Simulation summary

Ba3Tm2ReO9 (space group P-3m1) / r2SCAN meta-GGA / Re spin moment magnitude (with SOC, without 4f moments) 0.35 Bohr magnetons / total spin magnetization (SOC included, 4f moments excluded) 0.77 μB per formula unit